{"formula": "Cd₇Se₆Te", "sg": "R3m", "xc": "MACE-MPA-0 (machine-learned potential)", "VRH shear modulus G [GPa]": 12.85, "E_VRH [GPa]": 34.68, "elastic constant C11 [GPa]": 60.02, "elastic constant C12 [GPa]": 29.70, "elastic constant C13 [GPa]": 25.38, "elastic constant C33 [GPa]": 63.59}
{"formula": "Al₂Ga₃InN₆", "sg": "P31m", "xc": "PET-MAD-S 1.6 (machine-learned potential)", "VRH shear modulus G [GPa]": 106.3, "E_VRH [GPa]": 267.9, "elastic constant C11 [GPa]": 342.5, "elastic constant C12 [GPa]": 124.3, "elastic constant C13 [GPa]": 96.50, "elastic constant C33 [GPa]": 355.1}
{"formula": "Ag4Hg2Sn2SeS3Te4", "sg": "Cm", "xc": "PET-OMAD-S (machine-learned potential)", "VRH shear modulus G [GPa]": 12.44, "E_VRH [GPa]": 34.24, "highest phonon frequency at q = 0 for the cell used in the calculation [1/cm]": 297.3, "energy of mixing ΔE_mix (reference states: Ag₂HgSnSe₂Te₂ and Ag₂HgSnS₂Te₂, both in space group Fmm2) [meV per atom]": -0.455, "ν_VRH": 0.377, "speed of sound (longitudinal, polycrystalline) [km/s]": 3.141}
{"formula": "Ga₂Ti₆O", "sg": "Fm3̄m", "xc": "PBEsol", "VRH shear modulus G [GPa]": 58.55, "E_VRH [GPa]": 155.2, "elastic constant C11 [GPa]": 185.1, "elastic constant C12 [GPa]": 130.0, "elastic constant C44 [GPa]": 96.48, "ν_VRH": 0.326}
{"formula": "Ni₂YMgP₂", "sg": "P3̄m1", "xc": "SevenNet-l3i5 (machine-learned potential)", "VRH shear modulus G [GPa]": 41.18, "E_VRH [GPa]": 108.9, "elastic constant C11 [GPa]": 233.3, "elastic constant C12 [GPa]": 115.8, "elastic constant C13 [GPa]": 72.69, "elastic constant C33 [GPa]": 87.07}
{"formula": "Li2V2SeS5", "sg": "P1", "xc": "MACE-MPA-0 (machine-learned potential)", "VRH shear modulus G [GPa]": 5.38, "E_VRH [GPa]": 14.20, "highest phonon frequency at q = 0 for the cell used in the calculation [1/cm]": 478.8, "ν_VRH": 0.320, "speed of sound (longitudinal, polycrystalline) [km/s]": 2.871, "transverse elastic wave velocity in the polycrystal [km/s]": 1.477}
{"formula": "ScCuO₂", "sg": "C2/m", "xc": "r2SCAN", "VRH shear modulus G [GPa]": 48.04, "E_VRH [GPa]": 130.2, "highest phonon frequency at q = 0 for the cell used in the calculation [1/cm]": 700.3, "ν_VRH": 0.355, "speed of sound (longitudinal, polycrystalline) [km/s]": 6.860, "transverse elastic wave velocity in the polycrystal [km/s]": 3.250}
{"formula": "NiZn₂Ba₃O₆", "sg": "C2", "xc": "HSE06", "VRH shear modulus G [GPa]": 36.05, "E_VRH [GPa]": 95.52, "highest spin moment of any atom [μ_B]": 1.660, "energy of mixing ΔE_mix (reference states: BaZnO₂ and BaNiO₂, both in space group P3121) [meV per atom]": 2.794, "ν_VRH": 0.325, "speed of sound (longitudinal, polycrystalline) [km/s]": 4.914}
{"formula": "Hf₂CS", "sg": "R3m", "xc": "PBEsol", "VRH shear modulus G [GPa]": 137.8, "E_VRH [GPa]": 332.9, "elastic constant C11 [GPa]": 352.1, "elastic constant C12 [GPa]": 88.43, "elastic constant C13 [GPa]": 118.0, "elastic constant C33 [GPa]": 360.7}
{"formula": "Ir4Ni5Pt", "sg": "Amm2", "xc": "PET-OMat-S (machine-learned potential)", "VRH shear modulus G [GPa]": 109.8, "E_VRH [GPa]": 287.1, "ν_VRH": 0.307, "speed of sound (longitudinal, polycrystalline) [km/s]": 4.931, "transverse elastic wave velocity in the polycrystal [km/s]": 2.601, "Debye temperature from elastic wave velocities [K]": 369.5}
{"formula": "MgRh4ZnGa2", "sg": "I-4m2", "xc": "PET-OMat-S (machine-learned potential)", "VRH shear modulus G [GPa]": 81.02, "E_VRH [GPa]": 208.1, "highest phonon frequency at q = 0 for the cell used in the calculation [1/cm]": 314.3, "relative energy vs. the P4/mmm ordering with 100% heteroatomic pairs [meV per atom]": 9.759, "ν_VRH": 0.284, "speed of sound (longitudinal, polycrystalline) [km/s]": 5.340}
{"formula": "AlGaZn₂Zr₂", "sg": "P6̄m2", "xc": "PET-MAD-S 1.6 (machine-learned potential)", "VRH shear modulus G [GPa]": 71.29, "E_VRH [GPa]": 174.1, "elastic constant C11 [GPa]": 207.8, "elastic constant C12 [GPa]": 64.80, "elastic constant C13 [GPa]": 65.82, "elastic constant C33 [GPa]": 141.7}
{"formula": "MgAgZn", "sg": "P-6m2", "xc": "PET-MAD-S 1.6 (machine-learned potential)", "VRH shear modulus G [GPa]": 36.31, "E_VRH [GPa]": 93.34, "elastic constant C11 [GPa]": 148.9, "elastic constant C12 [GPa]": 68.14, "elastic constant C13 [GPa]": 30.22, "elastic constant C33 [GPa]": 113.7}
{"formula": "Al₃PAs₂", "sg": "P3̄m1", "xc": "GFN1-xTB (tight binding)", "VRH shear modulus G [GPa]": 37.74, "E_VRH [GPa]": 99.14, "elastic constant C11 [GPa]": 137.5, "elastic constant C12 [GPa]": 57.61, "elastic constant C13 [GPa]": 71.77, "elastic constant C33 [GPa]": 119.9}
{"formula": "CdBe₄S₅", "sg": "I4̄m2", "xc": "PET-OMAD-S (machine-learned potential)", "VRH shear modulus G [GPa]": 46.69, "E_VRH [GPa]": 118.4, "elastic constant C11 [GPa]": 156.1, "elastic constant C12 [GPa]": 30.82, "elastic constant C13 [GPa]": 62.72, "elastic constant C33 [GPa]": 142.3}
{"formula": "HfTi2Mn8Zn", "sg": "P3m1", "xc": "PET-OMat-S (machine-learned potential)", "VRH shear modulus G [GPa]": 60.48, "E_VRH [GPa]": 162.4, "elastic constant C11 [GPa]": 260.4, "elastic constant C12 [GPa]": 146.7, "elastic constant C13 [GPa]": 121.4, "elastic constant C33 [GPa]": 250.7}
{"formula": "AlSr₂GeP", "sg": "P2₁/m", "xc": "PET-OMAD-S (machine-learned potential)", "VRH shear modulus G [GPa]": 23.22, "E_VRH [GPa]": 59.13, "ν_VRH": 0.273, "speed of sound (longitudinal, polycrystalline) [km/s]": 4.377, "transverse elastic wave velocity in the polycrystal [km/s]": 2.445, "Debye temperature from elastic wave velocities [K]": 273.0}
{"formula": "PtPd2Ag3", "sg": "P-3m1", "xc": "PBEsol", "VRH shear modulus G [GPa]": 49.53, "E_VRH [GPa]": 135.3, "elastic constant C11 [GPa]": 259.1, "elastic constant C12 [GPa]": 130.9, "elastic constant C13 [GPa]": 117.9, "elastic constant C33 [GPa]": 262.6}
{"formula": "GaAgMgTe₃", "sg": "Cm", "xc": "PET-MAD-S 1.6 (machine-learned potential)", "VRH shear modulus G [GPa]": 14.65, "E_VRH [GPa]": 39.30, "ν_VRH": 0.341, "speed of sound (longitudinal, polycrystalline) [km/s]": 3.454, "transverse elastic wave velocity in the polycrystal [km/s]": 1.696, "Debye temperature from elastic wave velocities [K]": 179.0}
{"formula": "AgCu₄Y", "sg": "F4̄3m", "xc": "PET-OMat-S (machine-learned potential)", "VRH shear modulus G [GPa]": 30.40, "E_VRH [GPa]": 82.68, "elastic constant C11 [GPa]": 137.2, "elastic constant C12 [GPa]": 79.18, "elastic constant C44 [GPa]": 31.38, "ν_VRH": 0.360}
{"formula": "SnAlNaS₄", "sg": "I4̄", "xc": "SevenNet-l3i5 (machine-learned potential)", "VRH shear modulus G [GPa]": 10.36, "E_VRH [GPa]": 26.91, "elastic constant C11 [GPa]": 40.66, "elastic constant C12 [GPa]": 13.22, "elastic constant C13 [GPa]": 17.85, "elastic constant C33 [GPa]": 24.96}
{"formula": "Ag₃Pt₆Ir", "sg": "P3m1", "xc": "MACE-MPA-0 (machine-learned potential)", "VRH shear modulus G [GPa]": 45.15, "E_VRH [GPa]": 125.1, "elastic constant C11 [GPa]": 296.9, "elastic constant C12 [GPa]": 161.7, "elastic constant C13 [GPa]": 117.3, "elastic constant C33 [GPa]": 257.6}
{"formula": "Zn₆Ta₇", "sg": "R3̄m", "xc": "PET-OMAD-S (machine-learned potential)", "VRH shear modulus G [GPa]": 80.08, "E_VRH [GPa]": 208.5, "elastic constant C11 [GPa]": 290.1, "elastic constant C12 [GPa]": 130.9, "elastic constant C13 [GPa]": 114.1, "elastic constant C33 [GPa]": 278.7}
{"formula": "Mg6SnO8", "sg": "Fm-3m", "xc": "MACE-MPA-0 (machine-learned potential)", "VRH shear modulus G [GPa]": 81.54, "E_VRH [GPa]": 201.7, "elastic constant C11 [GPa]": 200.8, "elastic constant C12 [GPa]": 90.96, "elastic constant C44 [GPa]": 106.3, "ν_VRH": 0.236}
{"formula": "Ni3Pt4Cu", "sg": "P4/mmm", "xc": "SevenNet-l3i5 (machine-learned potential)", "VRH shear modulus G [GPa]": 81.79, "E_VRH [GPa]": 216.1, "elastic constant C11 [GPa]": 341.5, "elastic constant C12 [GPa]": 106.9, "elastic constant C13 [GPa]": 165.4, "elastic constant C33 [GPa]": 254.9}
{"formula": "In₂AuPd", "sg": "P3̄m1", "xc": "MACE-MPA-0 (machine-learned potential)", "VRH shear modulus G [GPa]": 13.74, "E_VRH [GPa]": 38.80, "elastic constant C11 [GPa]": 76.68, "elastic constant C12 [GPa]": 69.82, "elastic constant C13 [GPa]": 58.67, "elastic constant C33 [GPa]": 149.3}
{"formula": "Ga₂CoHf", "sg": "Cmcm", "xc": "PET-OMat-S (machine-learned potential)", "VRH shear modulus G [GPa]": 61.65, "E_VRH [GPa]": 160.4, "ν_VRH": 0.301, "speed of sound (longitudinal, polycrystalline) [km/s]": 4.609, "transverse elastic wave velocity in the polycrystal [km/s]": 2.458, "Debye temperature from elastic wave velocities [K]": 329.1}
{"formula": "Cu3Al", "sg": "I4/mmm", "experimental value": "Cu3Al (bcc, Im-3m): Young's modulus = 81.4 GPa (polycrystal, 873 K)", "xc": "PET-OMAD-S (machine-learned potential)", "VRH shear modulus G [GPa]": 51.10, "E_VRH [GPa]": 136.3, "structural energy difference relative to the Fm3̄m form [meV per atom]": -19.22, "ν_VRH": 0.333}
{"formula": "Be₃Zn₄Se₃Te₄", "sg": "R3m", "xc": "PET-MAD-S 1.6 (machine-learned potential)", "VRH shear modulus G [GPa]": 32.03, "E_VRH [GPa]": 80.61, "elastic constant C11 [GPa]": 103.4, "elastic constant C12 [GPa]": 33.54, "elastic constant C13 [GPa]": 27.87, "elastic constant C33 [GPa]": 115.0}
{"formula": "W₄Si₃C", "sg": "Fmm2", "xc": "PET-MAD-S 1.6 (machine-learned potential)", "VRH shear modulus G [GPa]": 119.8, "E_VRH [GPa]": 304.3, "highest phonon frequency at q = 0 for the cell used in the calculation [1/cm]": 510.6, "energy of mixing ΔE_mix (reference states: WC and WSi, both in space group P6̄m2) [meV per atom]": 258.3, "ν_VRH": 0.270, "speed of sound (longitudinal, polycrystalline) [km/s]": 5.522}
{"formula": "V₂KBr₃Cl₃", "sg": "Cm", "xc": "SevenNet-0 (machine-learned potential)", "VRH shear modulus G [GPa]": 5.48, "E_VRH [GPa]": 14.71, "highest phonon frequency at q = 0 for the cell used in the calculation [1/cm]": 259.4, "energy of mixing ΔE_mix (reference states: KV₂Cl₆ and KV₂Br₆, both in space group P3̄1m) [meV per atom]": -0.492, "ν_VRH": 0.342, "speed of sound (longitudinal, polycrystalline) [km/s]": 2.760}
{"formula": "TiSi₃C₄", "sg": "Amm2", "xc": "PET-OMAD-S (machine-learned potential)", "VRH shear modulus G [GPa]": 106.0, "E_VRH [GPa]": 269.0, "ν_VRH": 0.269, "speed of sound (longitudinal, polycrystalline) [km/s]": 9.945, "transverse elastic wave velocity in the polycrystal [km/s]": 5.591, "Debye temperature from elastic wave velocities [K]": 832.0}